Computed values

1. Sc2Pd2CuAu in Amm2: DFT-HSE06 volume 17 Å³/atom
2. TlHF2 in I4/mcm: DFT-HSE06 calculated direct band gap 4.69 eV, calculated E_gap with SO coupling 4.45 eV, calculated spin-orbit-corrected direct band-gap energy 4.47 eV
3. La3BiO6 in P21/m: DFT-r2SCAN net spin moment 0.0 Bohr magnetons per atom
4. AuCl (gold(I) chloride) in I41/amd, Se-on-Cl substitution (SeCl), in equilibrium with the phases into which the crystal would decompose: r2SCAN+rVV10 with HSE06 band edges formation energy in the 0 charge state with the Fermi level at the valence band maximum 0.91 eV, formation energy in the -1 charge state with the Fermi level at the valence band maximum 2.02 eV